Calculated properties

r2SCAN predicts that La3Rh2Ag2Ge4 in Immm has a mean density of states in a window of roughly ±0.4 eV centred on EF of 0.594 states/eV per atom. r2SCAN+rVV10 predicts that La8PtP3Te4 in R-3m has a bulk modulus K of 66 GPa. r2SCAN+U gives La2FeAlO6 in R-3 (at 600 K) an a-axis lattice thermal conductivity of a single 100 nm grain of 2.0 W/m-K, a lattice thermal conductivity κL of an individual 100 nm crystallite along the b axis of 2.0 W/m-K and a phonon thermal conductivity in the c direction inside one 100 nm grain of 2.2 W/m-K. r2SCAN with HSE06 band edges gives a missing sulfur atom in Ca3SeS2 in P-3m1 (remark: further charges may be stable) a zero-phonon line (ZPL) for electron capture at q = +2 of 1.76 eV, an E_rel (e⁻ capture at q = +2) of 0.54 eV, a mean phonon energy Eph for capture of an electron by the +2 charge state of 27 meV, a lower bound on the electron–phonon coupling strength (Huang–Rhys S) for electron capture at defect charge +2 of 20.1, a classical barrier height Eb for radiationless electron capture at defect charge +2 of 0.68 eV and a peak emission energy Eem for electron capture at charge +2 (if radiative) of 1.22 eV. r2SCAN+rVV10 gives Te0.6Si0.29Ge0.11 glass (remark: a learned potential made the glass) a density of 4.467 g/cm3, a Young's modulus E of 18.956 GPa, a CN_avg of 2.793, a mean bond distance of 2.550 angstrom and a formation energy E_f of 0.029 eV per atom. r2SCAN+U gives ZnMnF4 in Cc a TCW of -17 K. As measured, Mn0.5Zn0.5F2 (alloy, rutile, P42/mnm) has a Curie-Weiss temperature of -49.5 K (Curie-Weiss fit 76-295 K, magnetic susceptibility). r2SCAN+U gives SrNi2V2O8·2H2O in C2/m a cell volume per atom of 10.4 Å3/atom. r2SCAN+U predicts that Sr2FeNbO6 in P2_1/c has a highest lattice vibrational frequency of 817 cm⁻¹, a first moment of the normalized phonon density of states of 311 cm⁻¹, an equivalent Debye temperature for the first phonon frequency moment of 597 K, a largest phonon band gap of 139 cm⁻¹, a zero-point vibrational energy of 57.9 meV/atom and a constant-volume specific heat capacity at 298 K of 0.480 J/g·K. r2SCAN gives Ba3PuO6 in P21/c a minimum Pu–O interatomic distance of 2.04 angstrom and a minimum Ba–O interatomic distance of 2.61 angstrom. r2SCAN predicts that MnCrVSe4 in Cm has a net magnetization of 1.43 μ_B/atom. TM gives the (1 0 0) facet of CsMgBi in P4/nmm (film 7.5 angstroms in thickness) (remark: doubtful: it includes the strain energy of another functional's geometry) a surface energy per unit area of 0.41 J/m^2. r2SCAN gives Ni4CuSb in C2/m (remark: metallic, and in good metals electrons carry most of the heat) a bulk-to-shear modulus ratio of 2.96, a longitudinal elastic wave velocity (vl) of 5.31 km s⁻¹, a transverse speed of sound of 2.56 km s⁻¹, an average sound velocity of 2.88 km s⁻¹, a θ_Debye of 374 K and a minimum lattice thermal conductivity κ_min of 1.1 W/m-K. HSE06 with spin–orbit coupling predicts that electrons in LaMoN3 in C2/c has a 300 K Seebeck coefficient when doped to 1e+18 carriers per cubic centimeter of -654 uV/K, a 300 K Seebeck coefficient when doped to 1e+19 carriers per cubic centimeter of -456 uV/K, a 300 K Seebeck coefficient when doped to 1e+20 carriers per cubic centimeter of -264 uV/K and a 300 K Seebeck coefficient when doped to 1e+21 carriers per cubic centimeter of -92 uV/K. r2SCAN gives Nb2VMo in F-43m a lattice constant a of 6.364 angstrom. HSE06 gives RbMnP3O9 in R3 a max. abs. magnetic moment per Mn atom (within atomic spheres) of 4.30 μB. HSE06 with spin–orbit coupling predicts that valence-band holes in AgTiO(AsO4) in C2/c (remark: The holes are so heavy that they may hop rather than move in bands, which the calculation assumes) has a 900 K Seebeck coefficient when doped to 1e+18 carriers per cubic centimeter of 816 uV/K, a 900 K Seebeck coefficient when doped to 1e+19 carriers per cubic centimeter of 618 uV/K, a 900 K Seebeck coefficient when doped to 1e+20 carriers per cubic centimeter of 419 uV/K and a 900 K Seebeck coefficient when doped to 1e+21 carriers per cubic centimeter of 219 uV/K.